KHgScF6 in P-31c by DFT-r2SCAN → nearest-neighbour Sc–F distance 2.03 angstrom, nearest-neighbour Hg–F distance 2.31 angstrom, nearest-neighbour K–F distance 2.67 angstrom
Ba3Al2Si3 in Cmcm by DFT-r2SCAN → nearest-neighbour Al–Si distance 2.54 angstrom, nearest-neighbour Ba–Si distance 3.13 angstrom
CdSb2H4F16 in P-1, triclinic by r²SCAN+rVV10 → nearest-neighbour H–F distance 0.96 angstrom, nearest-neighbour Sb–F distance 1.86 angstrom, nearest-neighbour Cd–F distance 2.20 angstrom
Sc5Co in C2/m by DFT-r2SCAN → nearest-neighbour Sc–Co distance 2.65 angstrom, Sc–Sc nearest-neighbor distance 3.07 angstrom
SrMgSn in Pnma by DFT-r2SCAN → nearest-neighbour Mg–Sn distance 2.96 angstrom, nearest-neighbour Sr–Sn distance 3.42 angstrom
Ca2TiRuO6 (calcium titanium ruthenium oxide) in P2_1/c, monoclinic by DFT-r2SCAN → nearest-neighbour Ti–O distance 1.95 angstrom, nearest-neighbour Ru–O distance 1.98 angstrom, nearest-neighbour Ca–O distance 2.34 angstrom
Ba2AgZn3Sn4 in P-4m2 by DFT-r2SCAN → nearest-neighbour Zn–Sn distance 2.68 angstrom, nearest-neighbour Ag–Sn distance 2.80 angstrom, nearest-neighbour Ba–Sn distance 3.62 angstrom
CsNp2O7 (cesium neptunium oxide) in Pm, monoclinic by r²SCAN+U → nearest-neighbour Np–O distance 1.80 angstrom, nearest-neighbour Cs–O distance 2.98 angstrom